| formula | symmetry | theory | result |
|---|---|---|---|
| Dy3Mg8 | R-3m | r²SCAN+rVV10 | unit cell volume (hexagonal axes, Z = 3) 807.2 Å³ |
| Hg3PbS2Te2 | Amm2 | r2SCAN | volume of the unit cell (Z = 2) 497.6 Å³ |
| Co2CuNi | P2/m | SevenNet-l3i5 (machine-learned potential) | unit cell volume (4 atoms) 44.64 Å³ |
| LiIrGa2 | Fm-3m | LDA | unit-cell volume (16 atoms) 213.1 Å³ |